Computed values

Ge2 N4 Si1 (Cc); PET-MAD-S 1.6 (machine-learned potential); cell volume V (28 atoms): 297.8 Å³; volume per atom: 10.63 Å³